DFT results

HSE run on PF3 (Pnma, no. 62) finished: calculated direct gap E_g^dir = 7.28 eV